First-principles data

* indium(101) bonded to Sn-terminated 211 MAX-structured zirconium tin carbide (0001): r2SCAN+rVV10 work of separation 1.42 J/m², work of adhesion (lesser of the work of separation and twice the metal surface energy) 1.03 J/m², equilibrium contact angle 0 degrees, interface distance d_int 2.94 angstrom
* cadmium sulfide (11-20) [P6₃mc] with a niobium diselenide (0001) [P6₃/mmc] overlayer, coincidence cell 2: r2SCAN+rVV10 (remark: this method failed a lab check: work of separation) work of separation 0.263 J/m²
* zinc oxide (0001)B [P6₃mc] with a neodymium oxide (0001) [P-3m1] overlayer, coincidence cell 2: r2SCAN+rVV10 work of separation 1.46 J/m², shortest distance across the interface 2.21 angstrom
* antimony(0001) [R-3m] with a copper(111) [Fm-3m] overlayer: r2SCAN+rVV10 work of separation 1.41 J/m², shortest distance across the interface 2.67 angstrom, work function difference (Cu minus Sb) 0.712 eV
* tin monosulfide (100) [Pnma] with a Sc₅Ge₃(10-11) [P6₃/mcm] overlayer: r2SCAN+rVV10 (remark: this method failed a lab check: work of separation) work of separation 1.52 J/m²
* chromium monoboride (021) [Cmcm] with a tin(100) [I4₁/amd] overlayer: r2SCAN+rVV10 work of separation 3.23 J/m², shortest distance across the interface 2.63 angstrom, work function difference (Sn minus CrB) -0.667 eV
* Fm-3m Ir(111) on Fm-3m Pt(111): r2SCAN+rVV10 work of separation 5.09 J/m², shortest distance across the interface 2.73 angstrom, work function difference (Ir minus Pt) -0.275 eV
* ruthenium diantimonide (110) [Pnnm] with a dicalcium germanide (100) [Pnma] overlayer: r2SCAN+rVV10 work of separation 1.55 J/m², shortest distance across the interface 2.80 angstrom, interface dipole potential step ΔV -2.30 eV
* Te₂SO₇(110) [Pmn2₁] with a nickel monoaluminide (110) [Pm-3m] overlayer: r2SCAN+rVV10 (remark: this method failed a lab check: work of separation) work of separation 1.22 J/m²
* P4/nmm HfSiS(001) on C2/m Ca3V2O8(100): r2SCAN+rVV10 (remark: this method failed a lab check: work of separation) work of separation 0.80 J/m²
* gallium nitride (10-10) [P6₃mc] with a LiC(101) [Immm] overlayer: r2SCAN+rVV10 work of separation 0.981 J/m², shortest distance across the interface 1.95 angstrom, interface dipole potential step ΔV -1.09 eV
* TlAgTe(101) [Pnma] with a tin dioxide (101) [P4₂/mnm] overlayer: r2SCAN+rVV10 work of separation 0.97 J/m², shortest distance across the interface 2.41 angstrom, interface dipole potential step ΔV 1.29 eV